First-principles data

* SrAgSi3 (I4mm): DFT (r2SCAN) E_form -0.2 eV per atom
* zinc metasilicate (Ibam): DFT (r2SCAN) ν of the strongest IR band 933 cm-1, band strength A of the most intense IR absorption 880 km/mol, total IR intensity 3456 km/mol, highest longitudinal-optic (LO) polar mode frequency 1141 cm-1
* Ag6GaAl5 (C2/m): DFT (r2SCAN) lightness in the CIE L*a*b* color space 89, redness (a*) 1, b* 1, C*ab 1
* Sr4Pd3Zn (Pmm2): DFT (r2SCAN) unscreened Drude plasma frequency ħω_p 3.17 eV, lowest principal unscreened plasma frequency 2.46 eV, lowest plasmon energy 6.56 eV, plasmonic quality factor −ε1/ε2 at 633 nm 0.34, solar energy absorption of an opaque layer 46 %, luminous transmittance T_lum for a 10 nm thin film 41 %
* CaZr2Ir2 (I4/mmm): PET-OMAD-S (machine-learned potential) bulk modulus B 123 GPa
* Ba2MgAg4Zn3 (P-4m2): DFT (r2SCAN) electric field gradient Vzz at Ba -0.66 ×10²¹ V/m², ηQ(Ba) 0.51, unsigned quadrupole coupling constant (QCC) of Ba 3.74 MHz, Ba NQR frequency ν_NQR (highest line) 1.95 MHz, electric field gradient Vzz at Mg 0.65 ×10²¹ V/m², ηQ(Mg) 0.00
* Hg3Zn2Te5(100) (I-4m2), 6.7 Å thick: hybrid DFT (HSE06) γ_surf 0.2 J/m²
* C26H36Br2N4O6 (P-1): r2SCAN+rVV10 nearest-neighbour bond length d(H–O) 1.02 Å, nearest-neighbour bond length d(H–N) 1.03 Å, nearest-neighbour bond length d(C–H) 1.08 Å, nearest-neighbour bond length d(C–O) 1.22 Å, nearest-neighbour bond length d(C–N) 1.33 Å, minimum C–C interatomic distance 1.38 Å
* Au3Ni5 (I-4m2): PBEsol+DMFT computed bandgap 0.0 eV
* 3C-carborundum, C-on-Si antisite defect complexed with substitutional O on the C site: hybrid DFT (HSE06) complex binding energy (C(Si)^0 + O(C)^2+ -> (C(Si)-O(C))^2+, energy cost of separating the pair) 1.49 eV, complex binding energy (C(Si)^0 + O(C)^+ -> (C(Si)-O(C))^+, energy cost of separating the pair) 2.07 eV
* Ba3AlN3 (P6_3/m): hybrid DFT (HSE06) E_form -0.7 eV per atom
* CoIr6Ga5 (Immm): DFT (r2SCAN) 3d-projected local density of states at the Fermi level per eV per cobalt atom 0.26, 5d-projected local density of states at the Fermi level per eV per iridium atom 0.18, 4s-projected local density of states at the Fermi level per eV per gallium atom 0.010, 4p-projected local density of states at the Fermi level per eV per gallium atom 0.047
* Cs2CaVBr6 (R-3m): r2SCAN+U+rVV10 me* 19.00 m₀
* CdC2H3PO3·H2O (Pmn2_1), n-type carriers: HSE06 + spin-orbit coupling thermopower S with 1e+18 carriers/cm³ at room temperature -495 μV/K, thermopower S with 1e+19 carriers/cm³ at room temperature -301 μV/K, thermopower S with 1e+20 carriers/cm³ at room temperature -141 μV/K, thermopower S with 1e+21 carriers/cm³ at room temperature -69 μV/K
* dicopper oxide(120) (P2_1/m), O termination above 2 Cu: DFT (r2SCAN) work function Φ 5.7 eV; vs experiment: Cu2O (Pn-3m): work function 4.9 eV (photoemission spectroscopy)
* Ag2SiSe3 (P21/c), electrons: HSE06 + spin-orbit coupling maximum S²σ/τ at room temperature 1.7 ×10¹⁰ W/(m K² s), maximum S²σ/τ at 600 K 4.6 ×10¹⁰ W/(m K² s), maximum S²σ/τ at 900 K 12 ×10¹⁰ W/(m K² s)
* V2MoTe6 (C2/m): r2SCAN+rVV10 V 3d PDOS per atom integrated over occupied states 3.9, occupied V 3d band centre relative to EF -1.69 eV, Mo 4d PDOS per atom integrated over occupied states 5.4, occupied Mo 4d band centre relative to EF -2.47 eV, Te 5s PDOS per atom integrated over occupied states 1.8, occupied Te 5s band centre relative to EF -11.29 eV
* Ba2PtCu (R3m): PBEsol + spin-orbit coupling temperature coefficient of resistivity at room temperature 0.34 % per K, ρ(77 K) 9.4 micro-ohm cm, 8 nm wire resistivity at room temperature along the best of three axes 52 micro-ohm cm, current-weighted carrier mean free path ℓ (300 K) 5.1 nm, Drude scattering time τ at room temperature 12 fs, carrier thermal conductivity at room temperature according to the Wiedemann–Franz law 17 W/m·K
* Ge22As41S37 glass: r2SCAN+rVV10 (remark: a learned potential made the glass) harmonic lattice specific heat CV at 100 K 0.245 J/g·K, harmonic lattice specific heat CV at 150 K 0.315 J/g·K, harmonic lattice specific heat CV at 200 K 0.353 J/g·K, harmonic lattice specific heat CV at 250 K 0.376 J/g·K, harmonic lattice specific heat CV at room temperature 0.390 J/g·K, harmonic lattice specific heat CV at 400 K 0.405 J/g·K
* PbTaSe2 (P-6m2): DFT (r2SCAN) electric field gradient Vzz at Se 0.58 ×10²¹ V/m², ηQ(Se) 0.00
* V5Mn4Ga (P4/mmm): DFT (r2SCAN) bulk modulus B 96 GPa
* Si0.7Al0.3O1.023N0.551 glass: r2SCAN+rVV10 (remark: a learned potential made the glass) mean Born effective charge of aluminum 2.77 e, mean Born effective charge of nitrogen -2.16 e, mean Born effective charge of oxygen -1.83 e, mean Born effective charge of silicon 3.20 e
* Ca6Ag5Sn (Immm): DFT (r2SCAN) worst-axis resistivity scaling figure of merit ρ0 × λ 19.8 ×10⁻¹⁶ Ω m²
* Y3Zn11 (Immm): DFT (r2SCAN) ⟨q_Bader⟩(Y) 1.63 e, ⟨q_Bader⟩(Zn) -0.44 e